First-principles data

SG4 run on SnMgSeTe (space group No. 186) finished: formation energy = -0.57 eV per atom
r2SCAN meta-GGA run on Mg2Ir2Si3 (space group C2/m) finished: shear modulus = 75.0 GPa, Young's modulus = 192 GPa, Poisson ratio = 0.28, density = 7.89 g/cm³, hydrostatic bulk modulus = 138 GPa, universal anisotropy index = 0.77